First-principles data

| crystal | space group | method | result |
|---|---|---|---|
| trigonal Sc2Ge2Se5 | P-3m1, No. 164 | rev-vdW-DF2 | unit cell volume (Z = 1) 211.2 Å³; volume per atom 23.46 Å³ |
| monoclinic rhenium molybdenum telluride ReMo2Te6 | C2/m, No. 12 | r²SCAN+rVV10 | unit cell volume 465.5 Å³; number of formula units Z 2 |
| cubic BAs | F-43m | r2SCAN | unit cell volume (8 atoms) 109.6 Å³; volume per atom 13.71 Å³ |
| trigonal cesium rubidium iodide CsRbI2 | P-3m1, No. 164 | MACE-MPA-0 (machine-learned potential) | unit cell volume (4 atoms) 226.2 Å³; volume per atom 56.54 Å³ |